First-principles data

## Ba2Cu2AsP in P-6m2
r²SCAN results
first-neighbor distance r(Cu–As): 2.46 Å
first-neighbor distance r(Cu–P): 2.46 Å
first-neighbor distance r(Ba–Cu): 3.35 Å

## SrAg2In2 in I4/mmm
r²SCAN results
first-neighbor distance r(Ag–In): 2.77 Å
first-neighbor distance r(Sr–Ag): 3.62 Å

## C11H11NOS2 in P-1
r²SCAN+rVV10 results
first-neighbor distance r(H–N): 1.03 Å
first-neighbor distance r(C–H): 1.08 Å
first-neighbor distance r(C–N): 1.34 Å
first-neighbor distance r(C–O): 1.36 Å
closest C–C contact distance: 1.37 Å
first-neighbor distance r(C–S): 1.68 Å

## CsKAu2Te2 in P-3m1
r²SCAN+rVV10 results
first-neighbor distance r(Au–Te): 2.72 Å
first-neighbor distance r(K–Au): 3.60 Å
first-neighbor distance r(Cs–Te): 3.89 Å

## Zr2PdPt9 in P4/mmm
r²SCAN results
first-neighbor distance r(Zr–Pt): 2.77 Å
first-neighbor distance r(Pd–Pt): 2.82 Å
closest Pt–Pt contact distance: 2.82 Å

## Sr2Ti2O5 in P4/mmm
r²SCAN results
first-neighbor distance r(Ti–O): 1.95 Å
first-neighbor distance r(Sr–O): 2.64 Å

## NiAsSe in P21/c
r²SCAN results
first-neighbor distance r(Ni–As): 2.38 Å
first-neighbor distance r(Ni–Se): 2.41 Å

## Rh2IrAl3 in P4/mmm
r²SCAN results
first-neighbor distance r(Rh–Al): 2.58 Å
first-neighbor distance r(Ir–Al): 2.59 Å

## Ni21Al2B6 in Fm-3m
r²SCAN results
first-neighbor distance r(Ni–B): 2.06 Å
closest Ni–Ni contact distance: 2.37 Å
first-neighbor distance r(Ni–Al): 2.38 Å

## La4Ag2N in C2/m
r²SCAN results
first-neighbor distance r(La–N): 2.53 Å
closest Ag–Ag contact distance: 2.94 Å

## EuNp(PO4)2 in P-1
r²SCAN results
first-neighbor distance r(P–O): 1.53 Å
first-neighbor distance r(Np–O): 2.40 Å
first-neighbor distance r(Eu–O): 2.45 Å

## Ni6Zn2N in P4/mmm
r²SCAN results
first-neighbor distance r(Ni–N): 1.84 Å
closest Ni–Ni contact distance: 2.49 Å
first-neighbor distance r(Ni–Zn): 2.49 Å

## Sc2RuSn2 in C2/m
r²SCAN results
first-neighbor distance r(Ru–Sn): 2.60 Å
first-neighbor distance r(Sc–Ru): 2.83 Å

## ZnVP2O7 in P21/c
r²SCAN+U results
first-neighbor distance r(P–O): 1.50 Å
first-neighbor distance r(Zn–O): 1.95 Å
first-neighbor distance r(V–O): 2.11 Å

## Co2Te3O7(SeO3) in Pnma
r²SCAN+U results
first-neighbor distance r(Se–O): 1.72 Å
first-neighbor distance r(Te–O): 1.87 Å
first-neighbor distance r(Co–O): 2.03 Å

## HfZr6In in P4/mmm
r²SCAN results
first-neighbor distance r(Hf–Zr): 3.16 Å
first-neighbor distance r(Zr–In): 3.16 Å
closest Zr–Zr contact distance: 3.16 Å

## K4U3PuO12 in Im-3m
r²SCAN+U results
first-neighbor distance r(Pu–O): 2.14 Å
first-neighbor distance r(U–O): 2.15 Å
first-neighbor distance r(K–O): 3.04 Å

## LiV4O10 in P1
r²SCAN+U results
first-neighbor distance r(V–O): 1.58 Å
first-neighbor distance r(Li–O): 2.05 Å

## Np5PS4 in I4/m
r²SCAN results
first-neighbor distance r(Np–P): 2.83 Å
first-neighbor distance r(Np–S): 2.84 Å

## Sc2Pt3Si5 in Ibam
r²SCAN results
first-neighbor distance r(Pt–Si): 2.31 Å
first-neighbor distance r(Sc–Si): 2.90 Å

## YRhAl11 in C2/m
r²SCAN results
closest Al–Al contact distance: 2.58 Å
first-neighbor distance r(Rh–Al): 2.58 Å
first-neighbor distance r(Y–Al): 3.25 Å

## RbKSiSeS2 in C2/m
r²SCAN+rVV10 results
first-neighbor distance r(Si–S): 2.07 Å
first-neighbor distance r(Si–Se): 2.22 Å
first-neighbor distance r(K–S): 3.18 Å
first-neighbor distance r(Rb–S): 3.34 Å

## Hf12InAl3 in P4/mmm
r²SCAN results
first-neighbor distance r(Hf–Al): 3.04 Å
closest Hf–Hf contact distance: 3.05 Å
first-neighbor distance r(Hf–In): 3.07 Å

## Ba2PdAuAl6 in R-3m
r²SCAN results
first-neighbor distance r(Pd–Al): 2.47 Å
first-neighbor distance r(Au–Al): 2.67 Å
first-neighbor distance r(Ba–Al): 3.55 Å